PBEsol+D3(BJ) predicts that P2S3 (diphosphorus trisulfide) (space group #62) has a directionally averaged hole effective mass (harmonic mean) of 0.676 mₑ.